Pd2NiSn4(11-20) in R-3m, #166 (10.5 Å film) was studied in DFT (LDA), where its work function equals 4.57 eV.